Simulation summary

| Compound | Symmetry | Functional | ΔE_f [eV/atom] |
|---|---|---|---|
| Mg3NiY4 | No. 123 | DFT-r2SCAN | -0.1 |